Simulation summary

LDA gives PtMoS2Te2 in P3m1 a unit cell volume (6 atoms) of 121.1 Å³ and a volume per atom of 20.18 Å³.